Calculations on WC-type zirconium monosulfide (-2% biaxial strain in the (10-10) plane) with HISS yield a strain energy of 14.11 meV/atom and a half-trace of the in-plane stress tensor (compression negative) of -6.642 GPa.
With r2SCAN+rVV10, we obtain for a Fm-3m K<sub>2</sub>SiF<sub>6</sub>(110)/F-43m GaAs(110) junction an interface separation energy of 0.260 J/m2, a shortest interatomic distance across the interface of 2.26 Å and an interface dipole of -0.909 eV.